{"formula": "Ca2NbPbO6", "sg": "P4/mmm, No. 123", "xc": "MACE-MPA-0 (machine-learned potential)", "cell volume V (Z = 1) [Å³]": 148.1}
{"formula": "full-Heusler Ni2NbGa", "xc": "BLYP", "cell volume V (Z = 4) [Å³]": 224.5, "volume per atom [Å³]": 14.03}
{"formula": "Rb3LuBr4Cl2", "sg": "P-1, No. 2", "xc": "DFT-HSE06", "cell volume V (10 atoms) [Å³]": 389.6, "volume per atom [Å³]": 38.96}
{"formula": "NbZrO4", "sg": "P-4m2, No. 115", "xc": "DFT-PBEsol", "cell volume V [Å³]": 64.06, "number of formula units Z": 1}
{"formula": "Y3Fe5O12", "sg": "Ia-3d", "xc": "DFT (LDA)", "cell volume V [Å³]": 1766, "number of formula units Z": 8, "volume per atom [Å³]": 11.04}
{"formula": "SnSi3", "sg": "Fmm2, No. 42", "xc": "PET-OMat-S (machine-learned potential)", "cell volume V [Å³]": 402.0, "number of atoms in the cell": 16}
{"formula": "LaWRu4Ge3", "sg": "I4mm, No. 107", "xc": "DFT-r2SCAN", "cell volume V [Å³]": 301.0, "number of atoms in the cell": 18}
{"formula": "Hg3ZnSe4", "sg": "R3m, No. 160", "xc": "SG4", "cell volume V (hexagonal axes) [Å³]": 654.6, "number of formula units Z": 3}
{"formula": "Pb2Ti3O8", "sg": "C2/m, No. 12", "xc": "DFT-r2SCAN", "cell volume V (26 atoms) [Å³]": 361.1, "volume per atom [Å³]": 13.89}
{"formula": "Ba2AuAs", "sg": "Pmn2_1, No. 31", "xc": "DFT-r2SCAN", "cell volume V (Z = 2) [Å³]": 267.2}
{"formula": "WRh", "sg": "P-1, No. 2", "xc": "MACE-MPA-0 (machine-learned potential)", "cell volume V [Å³]": 59.55, "number of formula units Z": 2}
{"formula": "Ta7Fe3B8", "sg": "P6/mmm, No. 191", "xc": "DFT-PBE", "cell volume V (Z = 1) [Å³]": 197.3}